First-principles data

AlInAg₂Te₄ in I4̄, #82, V_Te
functional: HSE06
(+2/0) transition level above the valence band: 0.40 eV
(+2/0) transition level below the conduction band: 1.12 eV
(0/−1) acceptor level above the valence band: 1.20 eV
(0/−1) acceptor level below the conduction band: 0.32 eV
(−1/−2) double acceptor level above the valence band: 1.22 eV
(−1/−2) double acceptor level below the conduction band: 0.30 eV

CrTl₃F₆ in P2₁/c, #14
functional: HSE06
calculated VBM–CBM gap: 4.44 eV